Computed values

With PET-OMat-S (machine-learned potential), we obtain for In₂Pd₃ in #166 a cell volume V (hexagonal axes) of 268.3 Å³ and a number of formula units Z of 3.